Simulation summary

Within LAK, hexagonal Cr2N (pressure: 12 GPa) is found to have an electronic DOS in a window of about ±0.2 eV centered on the Fermi energy of 0.973 states/eV per atom.
Within PBEsol+SOC, Fe5Pt4Pd (No. 47) is found to have an electronic DOS in a window of about ±0.2 eV centered on the Fermi energy of 0.663 states/eV per atom, a maximum local spin moment of 2.862 μ_B and a largest orbital moment magnitude on any atom of 0.068 μ_B.
The (001) surface of Ir4Al (No. 87) (slab thickness = 9.6 Å) was studied in HSE06, where its electronic DOS in a window of about ±0.2 eV centered on the Fermi energy equals 0.520 states/eV per atom.
Ti2AlN (No. 194) ((0001) plane strained biaxially by -0.5%) was studied in MS-B86bl, where its electronic DOS in a window of about ±0.2 eV centered on the Fermi energy equals 0.443 states/eV per atom, its energy relative to the unstrained structure equals 0.735 meV atom⁻¹ and its mean in-plane stress (negative in compression) equals -1.677 GPa.